Calculated properties

We ran r2SCAN+rVV10 on cesium nitrite (Amm2, no. 38) and found that its M_tot is 0.00 μB per formula unit. When nickel bromide (R-3m, no. 166) is calculated with r2SCAN+rVV10, the total magnetic moment is 0.00 μB per formula unit. We ran r2SCAN on Cr₂GeO₆ (Pmn2₁, no. 31) (remark: the magnetic order is undecided) and found that its magnetic moment per formula unit is 4.00 μB. When La₅AgTi₂O₇S₅ (Pnma, no. 62) is calculated with r2SCAN, the total magnetization per formula unit is 0.00 μ_B. When AgMnHf₂F₁₁ (C2/m, no. 12) is calculated with PBE+U (remark: another spin order may be lower), the total magnetic moment is 5.00 μB per formula unit. When nickelaustinite (CaNi(AsO₄)(OH)) is calculated with r2SCAN+U, the total magnetic moment is 0.00 μB per formula unit. We ran HSE12 on D03 Fe₃Ga (Fm-3m, no. 225) and found that its net magnetic moment is 2.96 μB per formula unit. We ran PBEsol on GdWO₄ (Cmmm, no. 65) (remark: another spin order may be lower) and found that its total magnetization per formula unit is 7.13 μ_B. We ran r2SCAN+rVV10 on SiTe (R3m) and found that its total magnetic moment per formula unit is 0.00 μB. We ran vdW-DF-cx on GeSb2Te4 (R3m) and found that its magnetic moment per formula unit is 0.00 μB. We ran r2SCAN on Heusler ScPd₂In (Fm-3m, no. 225) and found that its total spin moment is 0.00 μB per formula unit. We ran r2SCAN+U on PrMoO₃ (Pnma, no. 62) (remark: 4f moments left out) and found that its magnetic moment is 0.00 μB/formula unit. We ran r2SCAN on Ca6WMoO12 (R3) and found that its net magnetic moment is 0.00 μB/formula unit. When C₆F₈ (P2₁/c, no. 14) is calculated with r2SCAN+D4, the total magnetic moment per formula unit is 0.00 μB. When Ca₂MnAs₂ (Cmc2₁, no. 36) is calculated with r2SCAN, the total spin moment is 0.00 μB per formula unit. When Na₂NiFe₂O₅ (C2/m, no. 12) is calculated with r2SCAN+U, the total magnetic moment is 0.00 μB per formula unit. When Sr₃Pb₃Bi₆Te₁₆ (R-3m, no. 166) is calculated with r2SCAN+rVV10, the total spin moment is 0.00 μB per formula unit. When Eu₂AgAuAs₂ (P-6m2, no. 187) is calculated with N12 (remark: another spin order may be lower), the total magnetic moment is 13.99 μB per formula unit. We ran r2SCAN+U on BeV4O8 (F-43m) and found that its magnetic moment is 0.00 μB per formula unit. When ScHf₃B₂BiS (P3m1, no. 156) is calculated with r2SCAN, the net magnetic moment is 0.00 μB/formula unit. We ran HSE06 on CoFe₃PtNi₃ (Cm, no. 8) (remark: another spin order may be lower) and found that its magnetic moment is 13.98 μB per formula unit. When LiNbO3-type FeScO3 (R3c) is calculated with r2SCAN+U, the net magnetic moment is 0.00 μB per formula unit. When C2N2S3 (Pnma) is calculated with r2SCAN+D4, the net magnetic moment is 0.00 μB/formula unit. We ran r2SCAN on Co4RhIr3 (C2/m) and found that its total magnetic moment is 0.00 μB per formula unit. When trirutile LiFe₂F₆ (P4₂nm, no. 102) is calculated with r2SCAN+U, the total spin moment is 0.00 μB/formula unit. We ran r2SCAN+rVV10 on MnNi₂Zn (Fm-3m, no. 225) and found that its net magnetic moment is 4.99 μB per formula unit. We ran r2SCAN on YAu2O4 (C2/c) and found that its magnetic moment is 0.00 μB/formula unit. When MgB (P6₃/mmc, no. 194) is calculated with r2SCAN, the net magnetic moment is 0.00 μB per formula unit. We ran HSE06 on Ag₅Ta₃F₂₀ (Cmm2, no. 35) and found that its total spin moment is 0.00 μB/formula unit. We ran vdW-DF2 on beta-pyrochlore CsOs₂O₆ and found that its magnetic moment is 0.00 μB per formula unit. We ran r2SCAN on Co₄Ni (R-3m, no. 166) and found that its magnetic moment is 8.5 μB/formula unit. We ran HSE06 on Ba2LaNdN2 (P4mm) (remark: another spin order may be lower) and found that its total magnetization per formula unit is 3.01 μ_B.